compound	space group	method	remark	result
Hf₂Al₃C₄	No. 194	PBE	-	magnetic moment 0.00 μB per formula unit
AlCoCuNi	No. 47	MS-PBEl	another spin order may be lower	net magnetic moment 1.04 μB/formula unit
kagome FeSn	P6/mmm	r2SCAN	-	net moment 2.39 μB/formula unit
Ti₂SeS₅	No. 6	HSE06	-	net moment 0.00 μB/formula unit
Pu₂RuPd	No. 123	PBE	-	net moment 9.98 μB per formula unit
BaHfN₂	No. 129	r2SCAN	-	magnetic moment 0.00 μB/formula unit
ZrMoO4	I41/amd	PBEsol	-	net magnetic moment 2.00 μB per formula unit
YBi3O4Cl4	Pmm2	r2SCAN+D4	-	net magnetic moment per formula unit 0.00 μB
Tl₂Se₃	No. 14	optB86b-vdW	-	net magnetic moment per formula unit 0.00 μB
Li2CdSiS4	Pmn21	r2SCAN	-	net magnetic moment per formula unit 0.00 μB
RhS2	Pa-3	PBE	-	net moment per formula unit 0.00 μB
GeBrF	Pna21	r2SCAN	-	total magnetic moment per formula unit 0.00 μB